First-principles data

NbHfCN in R3m, rhombohedral by HSE06 => lowest ω_opt(Γ) (< 0 if imaginary) 138.5 cm-1
WVSi2 in P4mm, tetragonal by PET-OMAD-S (machine-learned potential) => lowest ω_opt(Γ) (< 0 if imaginary) 189.0 cm-1